Computed values

1. CaLa$_{3}$H$_{11}$ (Pm$\bar{3}$m), element: H, temperature: 600, vacancies: 2: PET-MAD, by classical dynamics log10 of H's tracer diffusion coefficient (or its upper limit) at 600 K with 2% of its sites empty, in dynamics under a universal potential -4.90 cm²/s, log10 of H's ionic conductivity (or its upper limit) at 600 K with 2% of its sites empty, in dynamics under a universal potential 0.63 S/cm, activation energy of H's diffusion with 2% of its sites empty, in dynamics under a universal potential 0.16 eV